First-principles data

compound; symmetry; functional; ωp [eV]; root-mean-square Fermi velocity [×10⁵ m/s]; ρλ [×10⁻¹⁶ Ω m²]; lowest free-carrier plasma energy [eV]; maximum plasma frequency [eV]; figure of merit ρλ along the optimal transport axis [×10⁻¹⁶ Ω m²]
Co5MgLa2B2; P4/mbm, #127; r2SCAN; 2.44; 3.40; 30.9; 1.96; 3.20; 18.9
BiLa2O5; P2_1/c, #14; r2SCAN; 0.48; 1.90; 434; 0.14; 0.74; 194
Al5Ge; Cmmm, #65; r2SCAN; 10.60; 13.7; 6.33; 10.22; 10.89; 6.01
SrAg; Pnma; r2SCAN; 3.10; 4.65; 25.7; 2.64; 3.68; 19.4
CdPd4Sc3; R-3m, #166; r2SCAN; 5.16; 5.45; 10.7; 5.13; 5.23; 10.6
AgBi2TeS3; R-3m; r²SCAN+rVV10; 1.55; 2.61; 59.5; 1.53; 1.56; 55.2
AuPd3YB; P6/mmm, #191; r2SCAN; 4.51; 5.96; 15.6; 3.90; 5.54; 12.3
Ti3Mn2Ru; P4/mmm; r2SCAN; 4.35; 4.05; 11.4; 3.41; 4.75; 9.18